We ran r2SCAN on Hf₂TiNi₂Rh₂As₄ (space group Pm, monoclinic) and found that its r.m.s. amplitude of vibration of arsenic parallel to the a axis at 298 K is 0.072 Å, its root-mean-square displacement of arsenic atoms along b at 298 K is 0.070 Å and its u_rms of As along c at 298 K is 0.074 Å.